Within r2SCAN+rVV10, cubic HoTl(100) covered by tetragonal Fe2B(211) is found to have a work of separation of 3.77 J/m², a shortest distance across of 2.60 Å and a contact potential of 1.27 eV.

Pm-3m VIr3(110) on P-3m1 Ni2In3(01-11) was studied in r2SCAN+rVV10, where its work of separation equals 3.59 J/m², its shortest distance across equals 2.44 Å and its contact potential equals 0.43 eV.

Within r2SCAN+rVV10, orthorhombic MgB4(100) covered by chalcopyrite-type CuPN2(100) is found to have a work of separation of 2.17 J/m² and a shortest distance across of 1.85 Å.

Within r2SCAN+rVV10, P2/c MgWO4(010) on P2/c ScTaO4(010) is found to have a work of separation of 1.99 J/m², a shortest distance across of 2.09 Å and an interface dipole of -0.414 eV.

α-V3S(100) covered by hexagonal Ti(10-10) was studied in r2SCAN+rVV10, where its work of separation equals 4.19 J/m², its shortest distance across equals 2.36 Å and its contact potential equals 0.44 eV.

trigonal TiTe2(0001) covered by tetragonal NbP(103) was studied in r2SCAN+rVV10, where its work of separation equals 0.501 J/m², its shortest distance across equals 3.00 Å and its contact potential equals 0.00126 eV.

hexagonal CaAgAs(0001) covered by trigonal HfTe2(0001) was studied in r2SCAN+rVV10 (remark: this method failed a lab check: work of separation), where its work of separation equals 0.609 J/m².

Within r2SCAN+rVV10, tetragonal SnO(001) covered by cubic RuS2(100) is found to have a work of separation of 1.36 J/m², a shortest distance across of 2.65 Å and an interface dipole of 1.14 eV.

I4/mcm CuAl2(211) on I4/mcm Ta5Si3(101) was studied in r2SCAN+rVV10, where its work of separation equals 3.34 J/m², its shortest distance across equals 2.31 Å and its contact potential equals 0.02 eV.

fcc Pd(110) covered by C40 TaGe2(10-10), fit 2 was studied in r2SCAN+rVV10, where its work of separation equals 4.71 J/m², its shortest distance across equals 2.56 Å and its contact potential equals -0.859 eV.

Amm2 BaTiO3(100) on P63/mmc WSe2(0001), fit 2 was studied in r2SCAN+rVV10, where its work of separation equals 0.455 J/m², its shortest distance across equals 2.95 Å and its interface dipole equals 0.358 eV.

α-Ge3N4(10-10) covered by zinc-blende ZnTe(110) was studied in r2SCAN+rVV10, where its work of separation equals 1.29 J/m², its shortest distance across equals 1.94 Å and its interface dipole equals 0.729 eV.